Calculated properties

Na3CuBr4 (sodium copper bromide) (space group I-42m) was studied in r2SCAN+rVV10, where its unit cell volume equals 489.3 Å³, its number of atoms in the cell equals 16 and its volume per atom equals 30.58 Å³.

Within PBE, Lu2CoGa8 (space group P4/mmm) is found to have a unit-cell volume of 193.9 Å³ and a number of atoms in the cell of 11.

DyV2O6 (space group P-31m) was studied in PBEsol, where its volume of the conventional unit cell (Z = 1) equals 102.2 Å³.

the Mo-Pt-Cu compound MoPt2Cu (space group P4/mmm) was studied in EAM (force field), where its unit-cell volume (4 atoms) equals 57.28 Å³.

MgTa2C (magnesium tantalum carbide) (space group R-3m) was studied in MS0, where its volume of the unit cell (hexagonal axes) equals 186.4 Å³, its number of atoms in the cell equals 12 and its volume per atom equals 15.53 Å³.

LaCeCl6 (space group P-6) was studied in MACE-MPA-0 (machine-learned potential), where its volume of the conventional unit cell (Z = 1) equals 216.2 Å³.

Nb6V2O7 (niobium vanadium oxide) (space group Fm-3m) was studied in r2SCAN, where its unit-cell volume (Z = 4) equals 679.2 Å³.

TiCrC2 (titanium chromium carbide) (space group P63/mmc) was studied in r2SCAN, where its cell volume V (8 atoms) equals 72.80 Å³.

Within PET-MAD-S 1.6 (machine-learned potential), the Mg-Au-Al compound Mg3Au4Al (space group I4/mmm) is found to have a cell volume V (16 atoms) of 274.3 Å³.

Within SG4, PbCu2O2 (lead copper oxide) (space group I41/amd) is found to have a unit cell volume of 293.2 Å³, a number of formula units Z of 4 and a volume per atom of 14.66 Å³.

Within PBEsol, Sc2FePt (space group P4/mmm) is found to have a unit cell volume (4 atoms) of 63.03 Å³.

Within PBEsol, Ba2Cu2BiAs (space group Pmmn) is found to have a cell volume V (Z = 2) of 325.3 Å³.

Within PBE, VMnN (vanadium manganese nitride) (space group I41md) (remark: doubtful) is found to have a unit cell volume (12 atoms) of 122.7 Å³.

Within r2SCAN, Ba2Mg6Si3 (barium magnesium silicide) (space group P-62m) is found to have a cell volume (Z = 1) of 284.7 Å³ and a volume per atom of 25.89 Å³.

Within PBE, WMo6C7 (tungsten molybdenum carbide) (space group P-6m2) is found to have a conventional cell volume of 146.2 Å³ and a number of formula units Z of 1.

Within PBE, the Na-V-Au compound Na3V4Au (space group Pmmn) is found to have a conventional cell volume (16 atoms) of 391.5 Å³ and a volume per atom of 24.47 Å³.